Calculated properties

| formula | space group | system | functional | density of states within about 0.4 eV of the Fermi level [states/eV per atom] |
|---|---|---|---|---|
| ordered Hf0.5Ti0.5Nb2 | Amm2, no. 38 | superlattice with 1/1 periodicity | BEEF-vdW | 1.465 |